Computed values

With r2SCAN+rVV10, we obtain for Bi2CY4 (I4/mmm) an absorption of a small sphere in water (400 to 700 nm) of 12 μm²/μm³ and an absorption of a small sphere in water (700 to 1350 nm) of 12 μm²/μm³. Calculations on Au2Zn5 (C2/c) with DFT-r2SCAN yield an electrons per atom (filled shells, Au 5d) of 9.8, a band centre from the Fermi level (filled shells, Au 5d) of -5.30 eV, an electrons per atom (filled shells, Zn 3d) of 10 and a band centre from the Fermi level (filled shells, Zn 3d) of -7.70 eV. Calculations on InAlPAs (Cc) with DFT-PBEsol yield a lowest optical phonon at the zone centre (negative if imaginary) of 68.13 cm⁻¹. Calculations on Sc4Y5 (P63/mcm) with DFT-r2SCAN yield a volume of 29.1 Å³/atom. Calculations on BiI6KSr (P312) (cell parameters taken from KCaBiI6) with DD-PBE0 yield a computed band gap of 4.39 eV. Calculations on AlCu2SSe2 (Cc) with DFT-r2SCAN yield an electrons per atom (filled shells, Cu 3d) of 9.7, a band centre from the Fermi level (filled shells, Cu 3d) of -2.17 eV, an electrons per atom (filled shells, Al 3p) of 1.6, an electrons per atom (filled shells, Se 4p) of 4.8, a band centre from the Fermi level (filled shells, Se 4p) of -3.34 eV and an electrons per atom (filled shells, S 3p) of 4.8. Calculations on Ca2Pt2Sr (Cmc21) with DFT-r2SCAN yield a mean Bader basin volume (Sr) of 22.1 Å³, a mean Bader basin volume (Ca) of 15.1 Å³ and a mean Bader basin volume (Pt) of 41.2 Å³. Calculations on AgGa2Sr2 (C2/m) with DFT-r2SCAN yield a permittivity at 633 nm (ε1) of -4.4 and a permittivity at 633 nm (ε2) of 15. With DFT-r2SCAN, we obtain for CuPd6Zn (P4/mmm) an interband ε2 (3 eV) of 8.5 and an interband ε2 (5 eV) of 6.5. With HISS, we obtain for Rh6SbTa (P4/mmm) (2/2 superlattice) a computed band gap of 0.00 eV. Calculations on LaPtCu4 (P-6m2) with DFT-r2SCAN yield an electrons per atom (filled shells, La 5d) of 2.4, a band centre from the Fermi level (filled shells, La 5d) of -3.16 eV, an electrons per atom (filled shells, La 4f) of 0.2, a band centre from the Fermi level (filled shells, La 4f) of -2.74 eV, an electrons per atom (filled shells, Pt 5d) of 9.1 and a band centre from the Fermi level (filled shells, Pt 5d) of -3.61 eV. Calculations on HfZrGe2 (Pmc21) with PET-OMAD-S (machine-learned potential) yield a formation energy of -0.82 eV/atom. With r2SCAN+rVV10, we obtain for Fm-3m CoSi2(111) on Pm-3n Nb3Te(111) a work of separation of 3.73 J/m², a shortest distance across of 2.54 Å and a contact potential of 1.59 eV. With r2SCAN+rVV10 with HSE06 band edges, we obtain for 1L PtS2 contacted by MoSi2(110) (remark: this method failed a lab check: a barrier's change between two contacts, against spectra) an electron barrier of 1.029 eV and a hole barrier of 1.621 eV. With DFT-r2SCAN, we obtain for Ru-99 Moessbauer spectrometry of La4PdRu (C2/c) an isomer shift against Ru metal (Ru) of 0.12 mm/s, a quadrupole coupling (Ru) of 0.87 mm/s, a field gradient Vzz (Ru) of 11.2 ×10²¹ V/m² and a field gradient's asymmetry (Ru) of 0.35. With r2SCAN+U+rVV10, we obtain for FeUCl6 (C2/m) a net magnetic moment of 0.25 μB/atom. With HSE06 + SOC, we obtain for mobile electrons in MoO7SeZn2 (P21) a Seebeck coefficient at 300 K (doping 1e+18 per cm³) of -680 μV/K, a Seebeck coefficient at 300 K (doping 1e+19 per cm³) of -483 μV/K, a Seebeck coefficient at 300 K (doping 1e+20 per cm³) of -293 μV/K and a Seebeck coefficient at 300 K (doping 1e+21 per cm³) of -133 μV/K. With DFT-r2SCAN, we obtain for Ge4SnSr2Zn3 (P-4m2) a wavelength (dip in reflectance) of 490 nm and a reflectance (dip in reflectance) of 55 %. Calculations on Co2SnV (Fm-3m) with DFT-r2SCAN yield a formation energy of -0.08 eV/atom. Calculations on BiKP2S7 (P21/c) with r2SCAN+rVV10 yield an energy above hull of 0.0 meV/atom, a cohesive energy of 3.52 eV/atom, a density of 3.34 g/cm³ and a formation energy with spin-orbit coupling of -0.565 eV/atom. Calculations on ZnCr2Se4 (Fd-3m) with DFT-r2SCAN yield a vibrational free energy (50 K) of 33 meV/atom, a vibrational free energy (100 K) of 30 meV/atom, a vibrational free energy (200 K) of 12 meV/atom, a vibrational free energy (298 K) of -15 meV/atom, a vibrational free energy (600 K) of -144 meV/atom and a vibrational free energy (1000 K) of -373 meV/atom. With DFT-r2SCAN, we obtain for Ga3InPd4Sr2 (P-4m2) a quadrupole coupling size (In) of 50.2 MHz and a highest NQR line (In) of 8.37 MHz. Calculations on MoOBr4 (P1) with PBEsol+DMFT yield a computed band gap of 0.67 eV. Calculations on Au3CuY3 (Imm2) with DFT-r2SCAN yield a volume of 22.4 Å³/atom. With PBEsol0, we obtain for C3H5NTe2 (P-1) (at 4 GPa) a computed smallest direct gap of 2.703 eV. Calculations on S on P's site in marcasite-type RuP2 (Pnnm) (in the growth that favours it most) with r2SCAN with HSE06 band edges (remark: further charges may be stable) yield a formation energy with Fermi level at valence band top (charge +1) of -0.33 eV. Calculations on Ge4Ni4Sc2Y (Immm) with DFT-r2SCAN (remark: metallic, and in good metals electrons carry most of the heat) yield a bulk over shear modulus of 1.56, a longitudinal sound speed of 6.03 km/s, a transverse sound speed of 3.54 km/s, a mean sound speed of 3.92 km/s, a Debye temperature of 469 K and a minimum lattice thermal conductivity of 1.2 W/(m K). With DFT-r2SCAN, we obtain for P2Pt5 (C2/c) a bulk modulus of 216 GPa. With WC, we obtain for MgCdPd3Si (R3m) a volume of 16.0 Å³/atom. Calculations on YHfPt2 (P21/m) with DFT-r2SCAN yield a volume of 20.4 Å³/atom. With DFT-r2SCAN, we obtain for the (112) facet of Mg2SSe (P-4m2) a surface energy of 0.59 J/m2. With DFT-r2SCAN, we obtain for AgF6P (R-3) a field gradient Vzz (Ag) of 0.49 ×10²¹ V/m², a field gradient's asymmetry (Ag) of 0.00, a field gradient Vzz (P) of -0.031 ×10²¹ V/m², a field gradient's asymmetry (P) of 0.00, a field gradient Vzz (F) of 19.2 ×10²¹ V/m² and a field gradient's asymmetry (F) of 0.11.